First-principles data

L12 AlPt3, (110) plane strained biaxially by +0.8% by GGA-PBEsol → N(E) within ~0.2 eV of E_F 0.667 states/eV per atom, Fermi-surface average of v_F 3.838 10⁵ m/s, E_strain 2.568 meV per atom, avg. in-plane stress (+ = tension) 3.461 GPa
Ba2CuF14MgSb2 (P-1) by r²SCAN → formation energy relative to the convex hull 78 meV per atom, cohesion energy 4.42 eV per atom, D_calc 4.76 g cm⁻³, formation energy per atom including spin-orbit coupling -3.060 eV per atom